Simulation summary

We ran a dielectric-dependent hybrid+SOC on the interface of LaLu0.5Y0.5O3 with Ba0.5Pb0.5HfO3 on a (001) LaLu0.5Y0.5O3 substrate and found that its calculated bandgap of LaLu0.5Y0.5O3 is 6.647 eV and its calculated bandgap of Ba0.5Pb0.5HfO3 is 4.496 eV.